{"formula": "Al5O9B", "sg": "Cmc21", "xc": "r2SCAN meta-GGA", "remark": "signs depend on the cell's orientation", "electrons' part of the Pockels coefficient (r23) [pm/V]": -0.14, "electrons' part of the Pockels coefficient (r13) [pm/V]": 0.17, "electrons' part of the Pockels coefficient (r51) [pm/V]": 0.17, "electrons' part of the Pockels coefficient (r42) [pm/V]": -0.14, "electrons' part of the Pockels coefficient (r33) [pm/V]": 0.01}
{"formula": "Ag2TeSeS2", "sg": "Cc", "xc": "r²SCAN and r²SCAN+rVV10", "remark": "signs depend on the cell's orientation", "electrons' part of the Pockels coefficient (r33) [pm/V]": 3.12, "electrons' part of the Pockels coefficient (r23) [pm/V]": 1.53, "electrons' part of the Pockels coefficient (r42) [pm/V]": 1.75, "electrons' part of the Pockels coefficient (r31) [pm/V]": -3.76, "electrons' part of the Pockels coefficient (r53) [pm/V]": -3.30, "electrons' part of the Pockels coefficient (r13) [pm/V]": 1.37}
{"formula": "Se", "sg": "C2221", "xc": "r²SCAN and r²SCAN+rVV10", "remark": "signs depend on the cell's orientation", "electrons' part of the Pockels coefficient (r63) [pm/V]": -3.26, "electrons' part of the Pockels coefficient (r41) [pm/V]": -2.57, "electrons' part of the Pockels coefficient (r52) [pm/V]": -2.17}
{"formula": "ordered Cd0.2Zn0.8S", "sg": "P3m1", "xc": "r2SCAN meta-GGA", "remark": "signs depend on the cell's orientation", "electrons' part of the Pockels coefficient (r33) [pm/V]": -1.64, "electrons' part of the Pockels coefficient (r51) [pm/V]": 0.66, "electrons' part of the Pockels coefficient (r13) [pm/V]": 0.69, "electrons' part of the Pockels coefficient (r22) [pm/V]": 0.13}
{"formula": "GeSbF5", "sg": "P1", "xc": "r²SCAN and r²SCAN+rVV10", "remark": "signs depend on the cell's orientation", "electrons' part of the Pockels coefficient (r42) [pm/V]": -0.26, "electrons' part of the Pockels coefficient (r51) [pm/V]": -0.58, "electrons' part of the Pockels coefficient (r33) [pm/V]": -0.40, "electrons' part of the Pockels coefficient (r12) [pm/V]": -0.35, "electrons' part of the Pockels coefficient (r31) [pm/V]": -0.21, "electrons' part of the Pockels coefficient (r62) [pm/V]": 0.28}
{"formula": "ordered Mg0.125Cd0.875Te", "sg": "F-43m", "xc": "r²SCAN and r²SCAN+rVV10", "remark": "signs depend on the cell's orientation", "electrons' part of the Pockels coefficient (r41) [pm/V]": -4.38}
{"formula": "ErAgTe2", "sg": "P-421m", "xc": "r²SCAN and r²SCAN+rVV10", "remark": "signs depend on the cell's orientation", "electrons' part of the Pockels coefficient (r41) [pm/V]": 0.13, "electrons' part of the Pockels coefficient (r63) [pm/V]": 0.12}
{"formula": "AlMgLa3SrO8", "sg": "Amm2", "xc": "r2SCAN meta-GGA", "remark": "signs depend on the cell's orientation", "electrons' part of the Pockels coefficient (r42) [pm/V]": 0.46, "electrons' part of the Pockels coefficient (r33) [pm/V]": -0.40, "electrons' part of the Pockels coefficient (r23) [pm/V]": 0.49, "electrons' part of the Pockels coefficient (r13) [pm/V]": 0.25, "electrons' part of the Pockels coefficient (r51) [pm/V]": 0.24}
{"formula": "wurtzite ZnSe", "sg": "P63mc", "xc": "r2SCAN meta-GGA", "remark": "signs depend on the cell's orientation", "electrons' part of the Pockels coefficient (r33) [pm/V]": -2.44, "electrons' part of the Pockels coefficient (r13) [pm/V]": 1.01, "electrons' part of the Pockels coefficient (r51) [pm/V]": 0.99}
{"formula": "BiAl(BO3)2", "sg": "C2", "xc": "r2SCAN meta-GGA", "remark": "signs depend on the cell's orientation", "electrons' part of the Pockels coefficient (r61) [pm/V]": 0.18, "electrons' part of the Pockels coefficient (r63) [pm/V]": 1.09, "electrons' part of the Pockels coefficient (r41) [pm/V]": 1.18, "electrons' part of the Pockels coefficient (r12) [pm/V]": 0.22, "electrons' part of the Pockels coefficient (r22) [pm/V]": 1.02, "electrons' part of the Pockels coefficient (r43) [pm/V]": 0.02}
{"formula": "ScGeTaO6", "sg": "P42nm", "xc": "r2SCAN meta-GGA", "remark": "signs depend on the cell's orientation", "electrons' part of the Pockels coefficient (r33) [pm/V]": 0.77, "electrons' part of the Pockels coefficient (r13) [pm/V]": 0.26, "electrons' part of the Pockels coefficient (r51) [pm/V]": 0.23}
{"formula": "Al2GaN3", "sg": "Cc", "xc": "r2SCAN meta-GGA", "remark": "signs depend on the cell's orientation", "electrons' part of the Pockels coefficient (r33) [pm/V]": 0.32, "electrons' part of the Pockels coefficient (r11) [pm/V]": -0.23, "electrons' part of the Pockels coefficient (r23) [pm/V]": -0.17}